{"formula": "Ba4Sb2O(001) (I4/mmm)/BiVO4(010) (C2/c) heterointerface", "xc": "r2SCAN+rVV10 with HSE06 band edges", "valence offset (film less substrate) [eV]": 3.14, "conduction offset (film less substrate) [eV]": 0.957}
{"formula": "CaHBr(001) (P4/nmm)/ScN(100) (Fm-3m) heterointerface", "xc": "r2SCAN+rVV10 with HSE06 band edges", "valence offset (film less substrate) [eV]": -3.21, "conduction offset (film less substrate) [eV]": 1.02}
{"formula": "Fm-3m SrF2(111) on P63/mmc SrIn2P2(0001)", "xc": "r2SCAN+rVV10 with HSE06 band edges", "valence offset (film less substrate) [eV]": -5.18, "conduction offset (film less substrate) [eV]": 2.89}
{"formula": "Fm-3m BaO(100) on F-43m GaP(110), fit 2", "xc": "r2SCAN+rVV10 with HSE06 band edges", "valence offset (film less substrate) [eV]": -0.972, "conduction offset (film less substrate) [eV]": 0.0422}
{"formula": "B4C(010) (Cm)/CuPN2(101) (I-42d) heterointerface", "xc": "r2SCAN+rVV10 with HSE06 band edges", "valence offset (film less substrate) [eV]": -0.10, "conduction offset (film less substrate) [eV]": 0.39}
{"formula": "SrO(100) (Fm-3m)/La3TaO7(001) (Cmcm) heterointerface", "xc": "r2SCAN+rVV10 with HSE06 band edges", "valence offset (film less substrate) [eV]": -0.321, "conduction offset (film less substrate) [eV]": -0.474}
{"formula": "F-43m GaAs(100) on P-4m2 InGaP2(001) [zincblende (100)], fit 4", "xc": "r2SCAN+rVV10", "remark": "not checked against measurements", "valence offset (film less substrate) [eV]": 0.30, "conduction offset (film less substrate) [eV]": -0.15, "observed": "the interface of Ga0.5In0.5P with GaAs: valence band offset = 262 meV (GaAs's edge is the higher, film, lattice-matched, from band gap difference of 483 meV minus measured conduction band offset, infrared intersubband absorption); the interface of GaAs with In0.5Ga0.5P: conduction band offset = 0.12 eV (In0.5Ga0.5P's edge is the higher)"}
{"formula": "CaZn2P2(0001) (P-3m1)/MoTe2(0001) (P63/mmc) heterointerface", "xc": "r2SCAN+rVV10 with HSE06 band edges", "valence offset (film less substrate) [eV]": 0.527, "conduction offset (film less substrate) [eV]": 0.815}
{"formula": "BaAl2Te4(100) (P4/nbm)/CuGaSe2(103) (I-42d) heterointerface", "xc": "r2SCAN+rVV10 with HSE06 band edges", "valence offset (film less substrate) [eV]": -0.542, "conduction offset (film less substrate) [eV]": 0.106}
{"formula": "P21 Te2O5(001) on C2/c Nb2O5(100)", "xc": "r2SCAN+rVV10 with HSE06 band edges", "valence offset (film less substrate) [eV]": 0.27, "conduction offset (film less substrate) [eV]": -0.51}
{"formula": "ThCu2P2(0001) (P-3m1)/GaAs(111)B (F-43m) heterointerface", "xc": "r2SCAN+rVV10 with HSE06 band edges", "valence offset (film less substrate) [eV]": -0.0513, "conduction offset (film less substrate) [eV]": -1.01}
{"formula": "In2O3(110) (Ia-3)/HfO2(100) (P42/nmc) heterointerface", "xc": "r2SCAN+rVV10 with HSE06 band edges", "valence offset (film less substrate) [eV]": -0.01, "conduction offset (film less substrate) [eV]": -3.72}
{"formula": "BaSi2O5(100) (Pnma)/Cu2CdSiSe4(010) (Pmn21) heterointerface", "xc": "r2SCAN+rVV10 with HSE06 band edges", "valence offset (film less substrate) [eV]": -0.690, "conduction offset (film less substrate) [eV]": 4.42}
{"formula": "InSe(0001) (P-6m2)/SrZrO3(100) (Pm-3m) heterointerface", "xc": "r2SCAN+rVV10 with HSE06 band edges", "valence offset (film less substrate) [eV]": 0.35, "conduction offset (film less substrate) [eV]": -3.40}
{"formula": "BaO(100) (Fm-3m)/Sr2ZnN2(001) (I4/mmm) heterointerface", "xc": "r2SCAN+rVV10 with HSE06 band edges", "valence offset (film less substrate) [eV]": -1.58, "conduction offset (film less substrate) [eV]": 0.0252}
{"formula": "ZnRh2O4(110) (Fd-3m)/SiC(110) (F-43m) heterointerface", "xc": "r2SCAN+rVV10 with HSE06 band edges", "valence offset (film less substrate) [eV]": -0.03, "conduction offset (film less substrate) [eV]": 0.68}